Calculated properties

HSE06 run on AuPd₂InSn₄ (P3̄m1) finished: calculated band gap = 0.00 eV
r2SCAN run on Bi₂MgIrO₆ (P2₁/c) finished: mean Bader charge (Bi) = 1.93 e, mean Bader charge (Mg) = 1.76 e, mean Bader charge (Ir) = 1.71 e, mean Bader charge (O) = -1.22 e
DD-RSH-CAM run on Al₅C₃N (P6₃/mmc), V_N defect (remark: further charges may be stable) finished: transition level above valence band (+1/0) = 2.55 eV, transition level below conduction band (+1/0) = 0.02 eV
r2SCAN run on Ti₂CoNi₉ (P4/mmm) finished: electrons per atom (filled shells, Ti 3d) = 3.0, band centre from the Fermi level (filled shells, Ti 3d) = -2.89 eV, electrons per atom (filled shells, Co 3d) = 7.6, band centre from the Fermi level (filled shells, Co 3d) = -3.12 eV, electrons per atom (filled shells, Ni 3d) = 8.8, band centre from the Fermi level (filled shells, Ni 3d) = -2.26 eV
PBE0 run on hexagonal BN, Al_B-Al_B associate (remark: Al_B–Al_B(0) has rearranged away from the named sites; Al_B–Al_B(-1) has rearranged away from the named sites) finished: transition level above valence band (0/-1) = 4.82 eV
HSE06 run on Ba₃ZnO₄ (Pnma) finished: calculated band gap = 4.36 eV
r2SCAN run on CuTa2Te4 (Pm) finished: resistivity times mean free path along worst axis = 67.1 ×10⁻¹⁶ Ω m²
PBEsol run on NbFeIrNi (Pmmm) finished: density of states within about 0.2 eV of the Fermi level = 0.597 states/eV per atom, mean Fermi velocity = 3.584 10⁵ m/s, spin polarisation near the Fermi level = -46.52 %, largest spin moment on one atom = 1.727 μB, magnetocrystalline anisotropy (positive for an easy axis) = 0.059 meV/atom, magnetocrystalline anisotropy per volume (positive for an easy axis) = 0.727 MJ/m³
HSE06 run on NHF₆ (R3m) finished: calculated band gap = 5.14 eV
r2SCAN with HSE06 band edges run on Ru/InAlAs₂ (110) stack (remark: this method failed a lab check: a barrier's change between two contacts on one III–V crystal; this method failed a lab check: a barrier's change between two nitrides or other such compounds on Si or Ge) finished: electron barrier = 0.247 eV, hole barrier = 1.11 eV
r2SCAN+U run on α-Fe₂O₃ (R3̄c), (101̄1) facet, outermost layer O, subsurface Fe finished: outer atoms move out from slab middle (O) = 0.02 Å
r2SCAN run on V₅B₆ (Cmmm) finished: elongation of the equilibrium shape = 1.08, flatness of the equilibrium shape = 1.03, mean surface energy of the equilibrium shape = 3.42 J/m², formation energy of a 5 nm particle = -0.650 eV per atom, sphericity of the equilibrium shape = 0.92
r2SCAN+rVV10 run on tetragonal BaSrTi₂O₆ (100) [perovskite (110)] covered by cubic AlP (110) finished: work of separation = 1.56 J/m², shortest distance across = 1.82 Å, interface dipole = 2.20 eV
r2SCAN+rVV10 run on Ba₅In₄Sb₆ (Pmmn) finished: electron mass (along c) = 0.33 m_e, electron mass (along a) = 0.35 m_e, electron mass (along b) = 1.0 m_e
r2SCAN run on BaAuGa₁₁ (C2/m) finished: calculated band gap with spin-orbit coupling = 0.00 eV
r2SCAN and r2SCAN+rVV10 run on AgAlGeSe₄ (I4̄) (remark: signs depend on the cell's orientation) finished: Pockels coefficient (r41) = 5.41 pm/V, Pockels coefficient (r63) = 3.79 pm/V, Pockels coefficient (r51) = -0.25 pm/V, Pockels coefficient (r13) = 0.20 pm/V